OsGd$_{2}$B$_{6}$ (space group Pmma, no. 51) by PBE => crystal density 9.58 g/cc, formation energy with respect to competing phases -10 meV per atom, atomisation energy per atom 6.50 eV per atom, N(E$_{F}$) 0.07 per eV per atom
Bi$_{3}$Hg$_{4}$Cs (space group P4/mmm, no. 123) by PBE => crystal density 9.23 g/cc, formation energy with respect to competing phases 51 meV per atom, atomisation energy per atom 1.22 eV per atom, N(E$_{F}$) 0.50 per eV per atom
ordered CoSBr$_{0.5}$Cl$_{0.5}$ (space group Pmm2, no. 25) by r2SCAN+rVV10 => crystal density 4.42 g/cc, formation energy with respect to competing phases 74 meV per atom, atomisation energy per atom 3.76 eV per atom
GaMnCrC (space group R3m, no. 160) by PBE => crystal density 6.92 g/cc, formation energy with respect to competing phases 44 meV per atom, atomisation energy per atom 4.72 eV per atom, N(E$_{F}$) 0.65 per eV per atom
Ba2AgO3(OH) (space group Cm) by r2SCAN => crystal density 5.51 g/cc, formation energy with respect to competing phases 82 meV per atom, atomisation energy per atom 4.31 eV per atom
KIr2In9 (space group P6/mmm) by r2SCAN => crystal density 8.14 g/cc, formation energy with respect to competing phases -50 meV per atom, atomisation energy per atom 3.37 eV per atom, N(E$_{F}$) 0.14 per eV per atom
EuCaAs$_{2}$ (space group P$\bar{6}$m2, no. 187) by r2SCAN => crystal density 5.22 g/cc, formation energy with respect to competing phases 8 meV per atom, atomisation energy per atom 3.81 eV per atom, N(E$_{F}$) 0.82 per eV per atom
OsAsTe (space group P2$_{1}$/c, no. 14) by r2SCAN => crystal density 10.82 g/cc, formation energy with respect to competing phases -60 meV per atom, atomisation energy per atom 4.69 eV per atom [measured: density 10.99 g/cm³ (arsenopyrite type, 298 K, X-ray density)]